First-principles data

At the r2SCAN meta-GGA level, Pd4AuIn (space group C2/m, #12) shows an unscreened Drude ħω_p of 6.10 eV, a smallest principal value of unscreened ħω_p of 5.88 eV, a −ε1/ε2 at 633 nm of 0.47, an absorptance averaged over the solar spectrum in the opaque limit of 35 %, a visible transmittance T_vis at a film thickness of 10 nm of 30 % and an energy width ΔE of the hyperbolic window of 0.00 eV. At the r2SCAN meta-GGA level, BaCuZn4 (space group C2/m, #12) shows an unscreened Drude ħω_p of 4.02 eV, a smallest principal value of unscreened ħω_p of 2.22 eV, a lowest plasmon energy ħω_pl of 9.80 eV, a −ε1/ε2 at 633 nm of 0.38, an absorptance averaged over the solar spectrum in the opaque limit of 34 % and a visible transmittance T_vis at a film thickness of 10 nm of 23 %. At the r2SCAN meta-GGA level, NiAsP (space group P213) shows an unscreened Drude ħω_p of 1.64 eV, a lowest plasmon energy ħω_pl of 21.10 eV, an absorptance averaged over the solar spectrum in the opaque limit of 43 %, a visible transmittance T_vis at a film thickness of 10 nm of 10 % and a mean interband ε″ (800–2500 nm) of 19. According to r2SCAN meta-GGA, La2IrZn (space group Amm2, #38) has an unscreened Drude ħω_p of 3.57 eV, a smallest principal value of unscreened ħω_p of 3.12 eV, a lowest plasmon energy ħω_pl of 12.22 eV, an absorptance averaged over the solar spectrum in the opaque limit of 42 %, a visible transmittance T_vis at a film thickness of 10 nm of 27 % and an energy width ΔE of the hyperbolic window of 0.00 eV.